Simulation summary

| formula | space group | method | result |
|---|---|---|---|
| HfNF | P4/nmm | r²SCAN | conventional cell volume 60.30 Å³; number of formula units Z 2 |
| SrFe₂S₆ (strontium iron sulfide) | P3̄1m | PBEsol | unit-cell volume (9 atoms) 180.8 Å³ |
| Cu₂HgSnTe₄ (copper mercury tin telluride) | I4̄2m | r2SCAN+rVV10 | unit cell volume 475.7 Å³; number of formula units Z 2 |
| Gd₂O₃ (gadolinium oxide) | P4̄m2 | PBEsol | unit cell volume (5 atoms) 79.61 Å³ |
| Ba₂SrGa₂AsP₃ | Cm | HSE06 | volume of the unit cell 481.7 Å³; number of atoms in the cell 18 |
| VTi₂Se₆ (vanadium titanium selenide) | R3̄ | rVV10 | cell volume (hexagonal axes) 590.6 Å³; number of formula units Z 3 |
| Cs₃RbH₄Se₄ | P1 | r²SCAN | unit cell volume 398.0 Å³; number of formula units Z 1 |
| YSc₂Te₄ (yttrium scandium telluride) | C2/m | r²SCAN | unit-cell volume (Z = 2) 433.4 Å³ |
| ZrCl (zirconium monochloride) | P3̄m1 | rev-vdW-DF2 | cell volume 87.88 Å³; number of formula units Z 2; volume per atom 21.97 Å³ |
| Pb₃GeTeSe₃ | Cm | PBE | conventional cell volume 495.0 Å³; number of formula units Z 2 |
| KDyS₂ (potassium dysprosium sulfide) | P6₃/mmc | r²SCAN | unit-cell volume (8 atoms) 206.6 Å³ |
| Sr2RuGa | R3m | r²SCAN | cell volume V (hexagonal axes, Z = 3) 395.6 Å³ |
| Y2PdGe | P21/m | r²SCAN | unit-cell volume 184.1 Å³; number of atoms in the cell 8 |
| SrCuSn intermetallic | P4/nmm | r2SCAN+SOC | cell volume (Z = 2) 155.5 Å³ |
| Mo₂AlC MAX phase | - | TM | unit cell volume 104.8 Å³; number of atoms in the cell 8 |
| RuPt2O6 | P-31m | rVV10 | volume of the unit cell (Z = 1) 108.0 Å³; volume per atom 12.00 Å³ |